DFT results

Crystal  Symmetry  Theory  Result
LaCO₃F  P-62m  r2SCAN+rVV10  unit cell volume (18 atoms) 221.8 Å³
Pd3Ag4  R-3m  r²SCAN  unit cell volume (hexagonal axes) 338.5 Å³; number of atoms in the cell 21